[r²SCAN+rVV10] CaCuSb2 in No. 129: conventional cell volume = 188.6 Å³, number of atoms in the cell = 8
[r²SCAN] Cr2MoMnO8 in Cm: conventional cell volume (Z = 2) = 279.2 Å³
[r²SCAN+rVV10] Cs3K3Te2Se4 in P-62m: conventional cell volume (12 atoms) = 502.0 Å³
[PET-OMat-S (machine-learned potential)] BaMn2N3 in No. 63: conventional cell volume (24 atoms) = 369.2 Å³
[r²SCAN] NbRuAu in No. 63: conventional cell volume (Z = 4) = 195.8 Å³
[PBE] NaAsSTe in Pmm2: conventional cell volume = 308.0 Å³, number of formula units Z = 3
[PBEsol] löllingite-type RuAs2: conventional cell volume = 99.44 Å³, number of atoms in the cell = 6, volume per atom = 16.57 Å³
[vdW-DF-cx] TiTa3C2P2 in No. 156: conventional cell volume (8 atoms) = 105.0 Å³
[CHGNet 0.3.0 (machine-learned potential)] MgCuW2O8 in No. 3: conventional cell volume (Z = 1) = 136.5 Å³
[LDA] MgLi2SiSSe3 in No. 8: conventional cell volume (Z = 2) = 342.8 Å³
[LDA] LaAuTe2 in No. 12: conventional cell volume (Z = 2) = 247.5 Å³, volume per atom = 30.94 Å³
[r²SCAN] ScPd2Zn in No. 139: conventional cell volume (8 atoms) = 124.8 Å³
[r²SCAN] rock-salt GeSe in No. 225: conventional cell volume (Z = 4) = 176.3 Å³, volume per atom = 22.04 Å³
[LDA] Mo2RhNi in No. 123: conventional cell volume = 52.89 Å³, number of atoms in the cell = 4, volume per atom = 13.22 Å³
[r²SCAN] Sc6Pd4AlIn in No. 139: conventional cell volume (24 atoms) = 454.9 Å³
[GFN1-xTB (tight binding)] NbRu7 in Fmm2: conventional cell volume (Z = 4) = 458.8 Å³
[HSE06] LaSiAl in No. 194: conventional cell volume (6 atoms) = 136.5 Å³, volume per atom = 22.76 Å³
[HSE06] InB3As2Sb2 in R3m: conventional cell volume (hexagonal axes, 24 atoms) = 458.5 Å³
[r²SCAN+D3(BJ)] RbNaLi2Te2 in P4mm: conventional cell volume = 176.0 Å³, number of atoms in the cell = 6, volume per atom = 29.33 Å³
[HSE06] ScPd4CuGa2 in No. 123: conventional cell volume = 119.4 Å³, number of atoms in the cell = 8
[PBEsol] Cd2AgAu5 in No. 139: conventional cell volume = 279.2 Å³, number of atoms in the cell = 16, volume per atom = 17.45 Å³
[r²SCAN] Sc2HfGaC in No. 123: conventional cell volume (Z = 1) = 87.70 Å³
[PET-OMat-S (machine-learned potential)] HfMoAs4 in No. 8: conventional cell volume (Z = 2) = 221.9 Å³
[PET-OMAD-S (machine-learned potential)] In2AlSbAs2 in No. 156: conventional cell volume = 170.4 Å³, number of atoms in the cell = 6